Computed values

Task: estimate the PBE result for rocksalt zinc(II) oxide.
Answer: G$_{H}$ 61.99 GPa, aggregate Young's modulus Y (VRH) 165.6 GPa, elastic constant C$_{11}$ 222.1 GPa, elastic constant C$_{12}$ 141.0 GPa and elastic constant C$_{44}$ 82.38 GPa
In experiments on ZnO (P63mc), the shear modulus is 45.5 GPa (single crystal, 298 K) and the Young's modulus is 127 GPa (ceramic, 298 K, extrapolated to zero porosity).